{"compound": "Sc3IrSi3", "space_group": "C2/m", "method": "DFT (r2SCAN)", "mean Bader charge (Sc) [e]": 1.52, "mean Bader charge (Ir) [e]": -2.12, "mean Bader charge (Si) [e]": -0.82}